First-principles data

We ran r2SCAN+rVV10 on TcRbHCl6 [P1] and found that its mean electron effective mass is 17.00 electron masses.
When ErSmRb2S4 [P2/m] is calculated with r2SCAN+rVV10, the mean electron effective mass is 0.56 electron masses.
We ran LDA on AuSr2O2Br [R-3m] and found that its mean electron effective mass is 0.61 electron masses.
We ran r2SCAN+D3(BJ)-ATM on C6F4Br2 [P2_1/c] (lattice parameters set to C6F4I2 values) and found that its mean electron effective mass is 0.72 electron masses.
When SrRb2As2O6 [C2/m] is calculated with r²SCAN, the mean electron effective mass is 0.98 electron masses.
We ran LDA on CO2 [Pa-3] (3 GPa) and found that its mean electron effective mass is 0.77 electron masses.
When Ag3PSe4 [Pmn2_1] is calculated with r²SCAN, the mean electron effective mass is 0.20 electron masses.
We ran r²SCAN on Cs2SrF4 [I4/mmm] and found that its mean electron effective mass is 0.48 electron masses.
When CuAs2 [P2_1/c] is calculated with r²SCAN, the mean electron effective mass is 0.23 electron masses.
When Be2SnGeP4 [I-4] is calculated with r²SCAN, the mean electron effective mass is 0.35 electron masses.
We ran PBEsol on NbKS2 [P-6m2] and found that its mean electron effective mass is 0.86 electron masses.
When C9H11N3O2 [Cc] is calculated with r2SCAN+rVV10, the mean electron effective mass is 31.00 electron masses.
When ordered GaTe0.25Se0.25S0.5 [R3m] is calculated with vdW-DF3-opt2 (remark: doubtful: the gap is so narrow that the bands may be inverted), the mean electron effective mass is 0.12 electron masses.
We ran mBJ on ZrSr2O2S2 [I4/mmm] and found that its mean electron effective mass is 0.89 electron masses.
When KAuI6 [P-1] is calculated with r2SCAN+rVV10, the mean electron effective mass is 0.78 electron masses.
We ran HSE06 with spin–orbit coupling on Ba4Bi2O [I4mm] and found that its mean electron effective mass is 0.21 electron masses.
When LiVO(PO4) [Pnma] is calculated with r2SCAN+U, the mean electron effective mass is 2.40 electron masses.
When MnF5 [Pbcm] is calculated with r2SCAN+U+rVV10, the mean electron effective mass is 19.00 electron masses.
We ran HSE06 on HfAg3LiSe4 [P-43m] and found that its mean electron effective mass is 0.30 electron masses.
We ran r2SCAN+U+rVV10 on Fe2HgRbBr8 [P-1] and found that its mean electron effective mass is 43.00 electron masses.
We ran HSE06 on AlTlPAs [Cc] and found that its mean electron effective mass is 0.08 electron masses.
We ran r²SCAN on BaPb3Br4F4 [P4mm] and found that its mean electron effective mass is 0.55 electron masses.
When BiCaSrSbO6 [P222] is calculated with r²SCAN, the mean electron effective mass is 0.54 electron masses.
We ran r2SCAN+D3(BJ) on AuLiCl2 [R-3m] and found that its mean electron effective mass is 0.62 electron masses.